Formula & Space group & Method & Remark & Result \\
\hline
SrAlF5 & P2_1 & r2SCAN & - & magnetic moment 0.00 μB/formula unit \\
Ir2MnAl & P4/mmm & BLYP & other calculations of this phase find no net moment & net moment per formula unit 4.24 μB \\
Nd3IO7 & C222_1 & r2SCAN & 4f moments left out & magnetic moment 0.00 μB per formula unit \\
Li6BaHf2Ti6O20 & R-3 & r2SCAN+U & - & net moment 0.00 μB/formula unit \\